Gd2NiAs2 [P63/mmc, hexagonal] | PBEsol (remark: the magnetic order is undecided) | total magnetization per formula unit: 14.08 μB
Rb3Mn2Cl7 [I4/mmm, tetragonal] | r²SCAN+rVV10 | total magnetization per formula unit: 0.00 μB